Within r²SCAN+rVV10, orthorhombic Hg₄SiSe₆ in C222 is found to have a unit cell volume of 613.4 Å³ and a number of formula units Z of 2.
tetragonal CdZnSeTe in I4̄m2 was studied in SevenNet-0 (machine-learned potential), where its cell volume V equals 949.6 Å³ and its number of formula units Z equals 8.
monoclinic TiSn₃S₄Te₃Se in Cm was studied in PBEsol (remark: doubtful), where its conventional cell volume (Z = 2) equals 636.5 Å³ and its volume per atom equals 26.52 Å³.
α′-FeCo was studied in PBE, where its conventional cell volume equals 22.96 Å³, its number of atoms in the cell equals 2 and its volume per atom equals 11.48 Å³.
monoclinic HfTi₂O₆ in C2/m was studied in r2SCAN, where its volume of the conventional unit cell (36 atoms) equals 484.2 Å³.
Within r2SCAN, tetragonal BeTl₂GeTe₄ in I4̄2m is found to have a volume of the unit cell of 488.5 Å³ and a number of atoms in the cell of 16.
Within PBEsol, Be3Zn5S8 in P3m1 is found to have a unit-cell volume (Z = 1) of 277.4 Å³.
Within PET-OMat-S (machine-learned potential), orthorhombic BaAg₂Al in Cmcm is found to have a unit-cell volume of 426.3 Å³ and a number of atoms in the cell of 16.